Simulation summary

With r2SCAN+U, we obtain for gillardite (Cu3Ni(OH)6Cl2) a dE_g/dP of 8.8 meV/GPa, a computed band gap volume deformation potential of -0.67 eV, a computed direct-gap volume deformation potential aV of -0.67 eV, a volume dependence of the magnetic moment, ∂ln m/∂ln V of 0.00 and a bulk modulus under hydrostatic loading of 76.3 GPa.

Calculations on a Zr_Y center in YZnAsO (P4/nmm) with r2SCAN with HSE06 band edges (remark: further charges may be stable) yield a number of singly occupied orbitals in the +1 charge state of 0.00 and a number of singly occupied orbitals in the 0 charge state of 1.

Calculations on Ca2GaGe2 (P4/mbm) with DFT (r2SCAN) (remark: metallic, and in good metals electrons carry most of the heat) yield a bulk-to-shear modulus ratio of 1.50, a longitudinal sound velocity vL of 4.77 km/s, a vt of 2.83 km/s, an average sound velocity of 3.14 km/s, a Debye temperature of 331 K and a minimum lattice thermal conductivity of 0.73 W/m·K.

Calculations on YMnCoB2 (I-4m2) with r2SCAN with spin–orbit coupling yield a mL(Co) with spins along the c direction of 0.016 μ_B and a Co orbital magnetic moment (spin quantization axis along a) of 0.018 μ_B.

With r2SCAN+rVV10, we obtain for Cd2BiBr (Pna21) a magnetization M of 0.0 μ_B/atom.

Calculations on GdAgTe2 (P-421m) with DFT (r2SCAN) yield a lowest zone-center optical phonon frequency of 39 1/cm.

With PET-OMAD-S+D3(BJ) (machine-learned potential), we obtain for Al5As3Sb2 (I-4m2) a cell volume per atom of 24 Å3/atom.

With DFT (r2SCAN), we obtain for YMgPdIn (F-43m) a bulk modulus B0 of 76 GPa.

With HSE06 with spin–orbit coupling, we obtain for SrNiC2 (Amm2) an intrinsic conductivity per unit relaxation time (σ/τ) at T = 300 K of 0.00011 ×10¹⁸ per Ω m s, an intrinsic conductivity per unit relaxation time (σ/τ) at T = 600 K of 0.046 ×10¹⁸ per Ω m s and an intrinsic conductivity per unit relaxation time (σ/τ) at T = 900 K of 0.46 ×10¹⁸ per Ω m s.

With hybrid DFT (HSE06), we obtain for a neutral Ta_Hf center (next to 6 S) in Hf2TaS4Se2 (P3m1) (36-atom supercell, referenced to the pure elements) (remark: doubtful: it includes the strain energy of another functional's geometry) an E_form of 2.2 eV.

Calculations on Ca2MnInO5 (P21) with r2SCAN+U yield a mean net atomic charge of Ca from Bader analysis of 1.58 e, a mean net atomic charge of Mn from Bader analysis of 1.73 e, a mean net atomic charge of In from Bader analysis of 1.89 e and a mean net atomic charge of O from Bader analysis of -1.36 e.

Calculations on BeCdSe2 (Pna21) with r2SCAN+D3(BJ) yield a hole eff. mass (directional harmonic avg.) of 0.423 m0.

With DFT (r2SCAN), we obtain for MgPd3B (Cc) an electric field gradient (EFG) Vzz at magnesium nuclei of -0.97 ×10²¹ V/m², an electric field gradient asymmetry η at the magnesium nucleus of 0.05, a magnitude of e²qQ/h at the Mg site of 4.66 MHz, a highest nuclear quadrupole resonance frequency of magnesium of 1.40 MHz, an electric field gradient (EFG) Vzz at boron nuclei of 0.61 ×10²¹ V/m² and an electric field gradient asymmetry η at the boron nucleus of 0.38.

With r2SCAN+U, we obtain for Li4Co3Ti3Nb2O16 (Cm) a shear modulus of 64 GPa and an E-modulus of 165 GPa.

Calculations on Zr4CN (I-4m2) with PET-OMAD-S (machine-learned potential) yield a formation energy per atom of -1.0 eV atom⁻¹.

Calculations on single-layer GaTe supported on Ni(100) with r2SCAN+rVV10 yield a rigid work of separation of 1.39 J m⁻², an interfacial separation d_int of 2.24 Å, a contact work function of 5.07 eV and a sheet-induced vacuum level shift of -0.783 eV.

Calculations on C13H11CdCl2NO5 (P21) with r2SCAN+rVV10 yield a VB1–VB2 splitting of 0.00 eV.

With DFT (r2SCAN), we obtain for a (310)-oriented surface of A-site-ordered perovskite SrCu3Ru4O12 an E_surf of 1.5 J m⁻².

Calculations on MgFe(CO3)2 (P-1) (600 K) with r2SCAN+U yield a cubic-to-harmonic force ratio in percent at classical thermal displacements of 18, a percentage contribution of four-phonon processes to the scattering of heat-carrying phonons of 16 and a coherences' conductivity κC as a percentage of total lattice thermal conductivity of 12.

Calculations on CuAgZn3 (Pnma) with DFT (r2SCAN) yield a N(EF) of 0.22 per eV per atom.

Calculations on electrons in TiSi2O6 (C2/c) with HSE06 with spin–orbit coupling (remark: The electrons are so heavy that they may hop rather than move in bands, which the calculation assumes) yield a S at carrier concentration 1e+18 cm⁻³ and T = 300 K of -779 μV K⁻¹, a S at carrier concentration 1e+19 cm⁻³ and T = 300 K of -580 μV K⁻¹, a S at carrier concentration 1e+20 cm⁻³ and T = 300 K of -382 μV K⁻¹ and a S at carrier concentration 1e+21 cm⁻³ and T = 300 K of -180 μV K⁻¹.

Calculations on Ni3RhSe6 (R3) with DFT (r2SCAN) yield a magnetization M of 0.0 μ_B/atom.

With hybrid DFT (HSE06), we obtain for a (100)-oriented surface of MgCuAs (P4/nmm) (outermost layer half a layer of MgCuAs, subsurface MgCuAs, from the bulk band edges) a surface ionization potential of 4.1 eV.

With DFT (PBEsol), we obtain for Hf2SnSiO8 (I-4m2) a mean electronic dielectric constant ε∞ of 4.343, a mean long-wavelength refractive index of 2.084 and a signed birefringence (nε − nω) of 0.130.